Simulation summary

[r2SCAN with HSE06 band edges] Ag2 Br1 N1 O3 (Pnma), vacancy on the bromine sublattice, in equilibrium with the phases into which the crystal would decompose (remark: By its imaginary polar vibration the perfect crystal would distort at 0 K, and these numbers are for the undistorted form): E_f(q = +1, EF = E_VBM) = -0.17 eV
[r2SCAN with HSE06 band edges] Ag3 Bi1 O3 (I4₁), substitutional chlorine impurity at the oxygen site, site 8b at 0.04 0.28 0.65, in equilibrium with the phases into which the crystal would decompose (remark: further charges may be stable): E_f(q = +1, EF = E_VBM) = 0.47 eV, E_f(q = -1, EF = E_VBM) = 4.49 eV
[r2SCAN with HSE06 band edges] K₂AlF₅·H₂O (Cmcm), fluorine on the oxygen site, in the growth that favours it most: E_f(q = +1, EF = E_VBM) = -2.38 eV, E_f(q = -1, EF = E_VBM) = 7.32 eV
[r2SCAN+rVV10 with HSE06 band edges] Ag1 K2 S4 Sb1 (Pnn2), substitutional samarium impurity at the silver site, site 2a at 0 0 0.51, in the growth that favours it most (remark: further charges may be stable): E_f(q = +2, EF = E_VBM) = 1.02 eV, E_f(q = +1, EF = E_VBM) = 1.82 eV, E_f(q = 0, EF = E_VBM) = 2.68 eV